Calculated properties

3C-SiC(110) with a dizirconium silicide overlayer | r²SCAN | interfacial energy γ: 2.14 J/m^2
germanium(100) with a Pt$_2$Ga$_3$ overlayer | r²SCAN | interfacial energy γ: 0.74 J/m^2
ZrGa2 on 4H-SiC(000-1) | r²SCAN | interfacial energy γ: 2.05 J/m^2
gallium nitride (0001) with a PtCoO$_2$ overlayer | r²SCAN | interfacial energy γ: -0.99 J/m^2
Ti2AlN on GaSb(110) | r²SCAN | interfacial energy γ: -0.48 J/m^2
β-Ga$_2$O$_3$(100) with a zirconium monohydride overlayer | r²SCAN | interfacial energy γ: -4.15 J/m^2
IrSi on Si(111) | r²SCAN | interfacial energy γ: 0.864 J/m^2
3C-SiC(100) with a zirconium nitride overlayer | r²SCAN | interfacial energy γ: 0.86 J/m^2